perovskite-type TmRh3B by r2SCAN meta-GGA -> strongest Raman line efficiency 0 ×10⁻⁹ per cm per sr, total Raman efficiency 0 ×10⁻⁹ per cm per sr
intermetallic NbCuGa2 [P4/mmm] by r2SCAN meta-GGA -> strongest Raman line efficiency 0 ×10⁻⁹ per cm per sr, total Raman efficiency 0 ×10⁻⁹ per cm per sr
B2 RuAl [Pm-3m] by r2SCAN meta-GGA -> strongest Raman line efficiency 0 ×10⁻⁹ per cm per sr, total Raman efficiency 0 ×10⁻⁹ per cm per sr